{"formula": "ZnAuHfMg", "sg": "F-43m", "xc": "r²SCAN", "bare intraband plasma frequency ħω_p [eV]": 5.34, "lowest plasmon energy [eV]": 13.34, "interband absorption onset energy [eV]": 0.53, "LSPR quality factor −ε′/ε″ (λ = 633 nm)": 0.35, "absorptance averaged over the solar spectrum in the opaque limit [%]": 43, "T_vis of a 10 nm film [%]": 37}